Calculated properties

r²SCAN gives TaRh2 (space group Pnma) a cell volume V of 181.3 Å³ and a number of atoms in the cell of 12.

GGA-PBE gives Sr2ZrPbO6 (space group P4/mmm) a unit cell volume (Z = 1) of 150.5 Å³.

r²SCAN+D3(BJ) predicts that zirconium trisulfide (ZrS3) (space group P21/m) has a unit-cell volume (8 atoms) of 166.5 Å³.

GGA-PBE gives Mn2Fe5 (space group R-3m) (remark: doubtful) a volume of the conventional unit cell (hexagonal axes) of 217.9 Å³ and a number of formula units Z of 3.

GGA-PBEsol gives Sb3Te2 (space group C2/m) a unit cell volume of 305.1 Å³, a number of atoms in the cell of 10 and a volume per atom of 30.51 Å³.

GGA-PBEsol predicts that zinc-blende MgSe (space group F-43m) has a cell volume V (8 atoms) of 209.2 Å³.

GGA-PBEsol gives Sr2ZnCd3Ga2Si2 (space group C2) a volume of the unit cell (20 atoms) of 426.1 Å³ and a volume per atom of 21.30 Å³.

HSE predicts that Ta2ZnAl (space group I4/mmm) has a volume of the unit cell (8 atoms) of 131.0 Å³.